First-principles data

Crystal  Symmetry  Method  Result
CdF6Hg2Sb  P-31m, No. 162  r2SCAN+rVV10  photon-energy span of the optically clear window above the lowest-lying plasmon mode 1.79 eV; hyperbolic bandwidth 3.90 eV; chroma in the L*a*b* color space 1; CIELAB L* 80; redness (a*) 0.00; CIE 1976 colour parameter b* 1
fluoroperovskite cesium calcium fluoride  -  r2SCAN+rVV10  crystallographic density Dx 4.22 g/cm³; atomization energy per atom 4.92 eV per atom